DFT results

compound  space group  system  functional  result
LaYRh4Si4  P4/mmm  -  DFT (r2SCAN)  width of hyperbolic range 0.00 eV; mean interband ε2 from 800 to 2500 nm 33
Mg2Cd3Se3Te2  R3m  -1.2% uniaxial strain along [0001]  SevenNet-0 (machine-learned potential)  lowest optical phonon at the zone centre (negative if imaginary) 22.93 cm⁻¹